Simulation summary

| formula | space group | functional | result |
|---|---|---|---|
| Ni7Y2 | R-3m | r2SCAN | bulk modulus B0 150 GPa |
| Sn6Ni4Y | I-42m | r2SCAN | bare conduction-electron plasma energy Ep 3.89 eV; unscreened plasma energy (minimum over polarisation directions) 3.30 eV; energy of the lowest plasmon mode 14.34 eV; solar absorptance of an opaque sample 40 %; visible light transmittance of a 10 nm film 21 %; spectral extent of optical hyperbolicity 0.00 eV |